Calculated properties

r2SCAN meta-GGA gives Sc4Zn2In5 [P2/m] a bulk modulus of 71 GPa.
HSE12s predicts that CoRuLaB2 [I-4m2] has a bulk modulus of 130 GPa.